Simulation summary

SiIn (space group Amm2) by DFT (r2SCAN) → formation energy 0.37 eV/atom
Hf3PbC (space group Cmcm) by DFT-LDA (remark: doubtful: it includes the strain energy of another functional's geometry) → formation energy -0.56 eV/atom
C8H8AgN3O3 (space group P-1) by r²SCAN+rVV10 → formation energy -0.24 eV/atom
NiPd4Cu3 (space group Im-3m, No. 229) by DFT (r2SCAN) → formation energy -0.08 eV/atom